Simulation summary

CaPdMnGe2 (calcium palladium manganese germanide) (I-4m2, tetragonal) by PBEsol+SOC (remark: other calculations of this phase find no net moment) → magnetic moment 3.21 μB per formula unit
KAlSi2O6 (I4_1/a, tetragonal) by r2SCAN+rVV10 → magnetic moment 0.00 μB per formula unit
TiBr2 (P-3m1) by DFT-PBE (remark: in its own antiferromagnetic order) → magnetic moment 0.00 μB per formula unit
intermetallic TaMnAl (Cmcm, orthorhombic) by DFT-r2SCAN → magnetic moment 0.00 μB per formula unit
Li2CaSiSe4 (I-42m, tetragonal) by DFT-r2SCAN → magnetic moment 0.00 μB per formula unit
MgCr2O4 (Fd-3m) by LAK (remark: in its own antiferromagnetic order) → magnetic moment 0.00 μB per formula unit
FeSnPb2O6 (iron tin lead oxide) (R3, rhombohedral) by rVV10 (remark: another spin order may be lower) → magnetic moment 2.0 μB per formula unit
MnWO5 (P-1) by r2SCAN+rVV10 → magnetic moment 0.00 μB per formula unit
EuCo2As2 (I4/mmm) by DFT-PBE → magnetic moment 8.34 μB per formula unit
Cs2NiSb2 (cesium nickel antimonide) (I4/m, tetragonal) by DFT-r2SCAN (remark: the magnetic order is undecided) → magnetic moment 0.48 μB per formula unit
PbReO3F3 (R3, rhombohedral) by r2SCAN+rVV10 → magnetic moment 0.00 μB per formula unit
Na5NbO5 (C2/c) by DFT-r2SCAN → magnetic moment 0.00 μB per formula unit
intermetallic Ni2AuCu (I-4m2, tetragonal) by BEEF-vdW → magnetic moment 0.60 μB per formula unit
Ti2SbTe2 (R-3m, rhombohedral) by r2SCAN+rVV10 → magnetic moment 0.00 μB per formula unit
NaGeSi2As3 (P6_3, hexagonal) by DFT-r2SCAN → magnetic moment 0.00 μB per formula unit
intermetallic RuAl2 (P6_422, hexagonal) by DFT-PBE → magnetic moment 0.00 μB per formula unit
intermetallic NbFeCo3Cu3 (P-4m2, tetragonal) by DFT-PBE (remark: another spin order may be lower) → magnetic moment 4.51 μB per formula unit
Li2Zn2Mo3O12 (Pnma) by r2SCAN+U → magnetic moment 0.00 μB per formula unit
CsUO3Cl (C2/m, monoclinic) by DFT-r2SCAN → magnetic moment 0.00 μB per formula unit
Na5Cu3HAs4O16 (P-1, triclinic) by r2SCAN+U → magnetic moment 0.00 μB per formula unit
Co3Al2Ge (P-3m1) by r2SCAN+rVV10 → magnetic moment 1.66 μB per formula unit
intermetallic HoPaAl4 (P6/mmm, hexagonal) by DFT-r2SCAN (remark: 4f moments left out) → magnetic moment 0.00 μB per formula unit
CeAl2Ge2 (cerium aluminum germanide) (P-3m1, trigonal) by BEEF-vdW (remark: other calculations of this phase find no net moment) → magnetic moment 1.09 μB per formula unit
ScRuZn6 (Fm-3m) by DFT-PBE → magnetic moment 1.19 μB per formula unit